With DFT-r2SCAN, we obtain for W3Mo (Cm) a mean Bader basin volume (W) of 16.2 Å³ and a mean Bader basin volume (Mo) of 14.8 Å³.
Calculations on Rb3CuO2 (P21/c) with DFT-r2SCAN yield a mean Bader basin volume (Rb) of 27.0 Å³, a mean Bader basin volume (Cu) of 22.3 Å³ and a mean Bader basin volume (O) of 18.9 Å³.
Calculations on Cs2Sc2TeSe3 (P3m1) with r2SCAN+rVV10 yield a mean Bader basin volume (Cs) of 35.3 Å³, a mean Bader basin volume (Sc) of 11.3 Å³, a mean Bader basin volume (Te) of 41.7 Å³ and a mean Bader basin volume (Se) of 35.5 Å³.
Calculations on Y4V2Zn3C3 (C2/c) with DFT-r2SCAN yield a mean Bader basin volume (Y) of 15.5 Å³, a mean Bader basin volume (V) of 11.2 Å³, a mean Bader basin volume (Zn) of 23.9 Å³ and a mean Bader basin volume (C) of 16.0 Å³.
With DFT-r2SCAN, we obtain for V4AuSnC2 (P-6m2) a mean Bader basin volume (V) of 9.4 Å³, a mean Bader basin volume (Au) of 21.5 Å³, a mean Bader basin volume (Sn) of 22.0 Å³ and a mean Bader basin volume (C) of 11.1 Å³.
With DFT-r2SCAN, we obtain for NbFeNiAl (F-43m) a mean Bader basin volume (Nb) of 13.6 Å³, a mean Bader basin volume (Fe) of 16.1 Å³, a mean Bader basin volume (Ni) of 15.6 Å³ and a mean Bader basin volume (Al) of 7.7 Å³.
With DFT-r2SCAN, we obtain for IrInGa (P-62m) a mean Bader basin volume (Ir) of 22.2 Å³, a mean Bader basin volume (In) of 16.2 Å³ and a mean Bader basin volume (Ga) of 13.3 Å³.
Calculations on Ru3AuAl4 (Pmmm) with DFT-r2SCAN yield a mean Bader basin volume (Ru) of 22.3 Å³, a mean Bader basin volume (Au) of 22.2 Å³ and a mean Bader basin volume (Al) of 5.2 Å³.
Calculations on RuAl14 (P42/mnm) with DFT-r2SCAN yield a mean Bader basin volume (Ru) of 31.2 Å³ and a mean Bader basin volume (Al) of 14.6 Å³.
With r2SCAN+rVV10, we obtain for C5H3AgN6 (P21/c) a mean Bader basin volume (Ag) of 19.6 Å³, a mean Bader basin volume (C) of 8.4 Å³, a mean Bader basin volume (N) of 12.3 Å³ and a mean Bader basin volume (H) of 5.7 Å³.
Calculations on Y4As3Te (P63/mmc) with r2SCAN+rVV10 yield a mean Bader basin volume (Y) of 15.9 Å³, a mean Bader basin volume (As) of 33.6 Å³ and a mean Bader basin volume (Te) of 40.1 Å³.
With DFT-r2SCAN, we obtain for Sr2NiH5 (I4mm) a mean Bader basin volume (Sr) of 19.2 Å³, a mean Bader basin volume (Ni) of 16.5 Å³ and a mean Bader basin volume (H) of 9.6 Å³.
With DFT-r2SCAN, we obtain for Hf6Co2N (P21/c) a mean Bader basin volume (Hf) of 16.8 Å³, a mean Bader basin volume (Co) of 21.5 Å³ and a mean Bader basin volume (N) of 11.8 Å³.
Calculations on InCr5Se8 (C2/m) with DFT-r2SCAN yield a mean Bader basin volume (In) of 30.6 Å³, a mean Bader basin volume (Cr) of 10.7 Å³ and a mean Bader basin volume (Se) of 27.4 Å³.
With DFT-r2SCAN, we obtain for Pt9InSn2 (P4/mmm) a mean Bader basin volume (Pt) of 17.2 Å³, a mean Bader basin volume (In) of 12.8 Å³ and a mean Bader basin volume (Sn) of 13.4 Å³.
With DFT-r2SCAN, we obtain for NbRhPt14 (P4/mmm) a mean Bader basin volume (Nb) of 11.2 Å³, a mean Bader basin volume (Rh) of 13.3 Å³ and a mean Bader basin volume (Pt) of 15.7 Å³.